Computed values

| crystal | symmetry | theory | remark | maximum local magnetic moment [μ_B] | μ0M [T] | spin polarization ratio at the Fermi energy (absolute value) [%] | energy change from FM to the most stable non-FM ordering [meV per magnetic atom] |
|---|---|---|---|---|---|---|---|
| ZrHfY₂Sb₂ | P4̄m2 | r²SCAN | the magnetic order is undecided | 0.11 | 0.06 | 20 | 2 |